First-principles data

hexagonal gallium monotelluride (space group P63/mmc), holes; PBEsol on HSE06 bands with spin–orbit coupling; conductivity effective mass along a at 300 K: 0.64 m₀; m*_cond (∥ c, 300 K): 0.13 m₀